Simulation summary

[DFT (r2SCAN)] Hf8In in I4/mmm, tetragonal: reflectance (450 nm) = 49 %, reflectance (550 nm) = 53 %, reflectance (633 nm) = 57 %, reflectance (650 nm) = 58 %
[r2SCAN+rVV10] cubic RhSi(110)/cubic CdS(110) (remark: this method failed a lab check: work of separation): work of separation = 1.05 J/m²
[r2SCAN with HSE06 band edges] NbPd3/3C-SiC(001) metal-semiconductor junction (remark: this method failed its lab check): electron barrier = 0.73 eV, hole barrier = 1.49 eV
[DFT (PBEsol)] YbAuSb, (10-10) film, about 8 Å thick, with Ag for the outermost Au (remark: doubtful: the average over energy may be far from the value at the Fermi level itself, and can even change the other way): density of states within about 0.2 eV of the Fermi level = 3.590 states/eV per atom
[DFT (r2SCAN)] HfZr4O in C2/c, monoclinic: unscreened plasma energy of free electrons = 2.16 eV, least unscreened plasma energy over polarisations = 1.81 eV, lowest plasmon = 15.84 eV, sunlight absorbed by an opaque piece = 42 %, daylight through a 10 nm film = 19 %, width of hyperbolic range = 0.00 eV
[r2SCAN+rVV10 with HSE06 band edges] bilayer with HfNBr on top of MoTe2 (remark: this method failed a lab check: barrier for holes): hole barrier from the lower sheet into the upper = 1.968 eV
[MACE-MPA-0 (machine-learned potential)] La2SiO2 in I4/mmm, tetragonal: elastic constant C11 = 123.6 GPa, elastic constant C12 = 50.05 GPa, elastic constant C13 = 28.15 GPa, elastic constant C33 = 65.93 GPa, elastic constant C44 = -7.81 GPa
[DFT (r2SCAN)] LiMgPd4Sn2 in R-3m, rhombohedral, 119Sn nuclear gamma resonance (NGR) spectrum: isomer shift against CaSnO3 or SnO2 (Sn) = 1.44 mm/s, quadrupole splitting (Sn) = -0.06 mm/s, field gradient Vzz (Sn) = 0.67 ×10²¹ V/m², field gradient's asymmetry (Sn) = 0.00
[DFT (r2SCAN)] zinc sulphate in F-43m, cubic, (110) surface: surface ionization energy = 8.31 eV
[PBEsol+DMFT] GaAlNP in Pmn21, orthorhombic, point defect Mn_{Al}, with 25% manganese: largest lasting moment of a d shell in the paramagnet = 4.062 μB, largest instantaneous moment of a d shell = 4.188 μB
[hybrid DFT (HSE06)] Hf2Mo3Si4 in P21/c, monoclinic, (010) surface, 13.4 Å slab: density of states within about 0.2 eV of the Fermi level = 0.383 states/eV per atom
[r2SCAN+rVV10] hexagonal NiAs(10-10)/HfO2(011) (Pbca) (remark: this method failed a lab check: work of separation): work of separation = 0.74 J/m²
[r2SCAN shifted to the HSE06 gap] NaTmS2 in R-3m, rhombohedral: refractive index at 589 nm (across c) = 2.33, refractive index at 589 nm (along c) = 2.20
[DFT (r2SCAN)] HfMnSi in Pnma: formation energy = -0.72 eV/atom
[r2SCAN+rVV10] tetragonal AgGaSe2(103)/tetragonal AgInS2(103), lattice match 4: work of separation = 1.37 J/m², shortest distance across = 2.29 Å, interface dipole = -0.46 eV
[r2SCAN+rVV10] C2/m NbSb2(20-1) on C2/m TaSb2(20-1): work of separation = 2.03 J/m², shortest distance across = 2.79 Å, contact potential = -0.0380 eV